Simulation summary

* gittinsite (CaZrSi₂O₇): r2SCAN meta-GGA (remark: signs depend on the cell's orientation) ionic Pockels coefficient r41 2.07 pm/V, ionic Pockels coefficient r43 -1.58 pm/V, ionic Pockels coefficient r32 -1.11 pm/V, ionic Pockels coefficient r63 0.49 pm/V, ionic Pockels coefficient r52 0.45 pm/V, ionic Pockels coefficient r22 0.33 pm/V